First-principles data

r²SCAN predicts that the Li_N + N_Li antisite pair in LiN3 (lithium azide) (space group C2/m, No. 12) (charge: 0) (remark: ends as another defect, in which an exchanged atom lies far from the site that it was given) has a formation energy of a pair of neighbouring anti-site defects of 2.82 eV.

r2SCAN+rVV10 gives the Hg_Mg + Mg_Hg antisite pair in ordered Mg0.5Hg0.5Se (space group P3m1, No. 156) (charge: 0) a formation energy of a pair of neighbouring anti-site defects of -0.02 eV.